At the r2SCAN meta-GGA level, Al₃Re₂Si [C2, No. 5] (without spin polarization) shows a shear modulus of 109 GPa and a Young's modulus of 280 GPa. According to r2SCAN meta-GGA, Li2NpN2 [P-3m1] has a shear modulus of 77.6 GPa and a Young's modulus of 192 GPa. According to r2SCAN meta-GGA, shandite Pb₂Ni₃S₂ has a shear modulus of 27 GPa and a Young's modulus of 73 GPa. At the r2SCAN meta-GGA level, NiCdTe [F-43m, No. 216] shows a shear modulus of 31 GPa and a Young's modulus of 84 GPa. At the r2SCAN meta-GGA level, sodium hydroxide [Cmcm, No. 63] shows a shear modulus of 28 GPa and a Young's modulus of 68 GPa. At the r2SCAN meta-GGA level, RhIrCu2Zn4 [P4/mmm] shows a shear modulus of 56 GPa and a Young's modulus of 153 GPa. At the r²SCAN+rVV10 level, AgLi₂CsPo₂ [C2/m, No. 12] shows a shear modulus of 9.8 GPa and a Young's modulus of 25.4 GPa. At the r²SCAN+rVV10 level, Li4Ti4NbVF30 [I41/a] shows a shear modulus of 18 GPa and a Young's modulus of 45 GPa.